We ran r²SCAN on NbS₂ [R3̄m] and found that its current spin polarization (I_maj − I_min)/(I_maj + I_min) is 0.00 %, its minimum plasma energy ħω_p over all directions is 1.59 eV, its largest principal plasma frequency is 5.20 eV, its ρλ is 13.5 10⁻¹⁶ Ω m², its best-axis ρλ product is 9.6 10⁻¹⁶ Ω m² and its ρλ along the worst axis is 66.4 10⁻¹⁶ Ω m².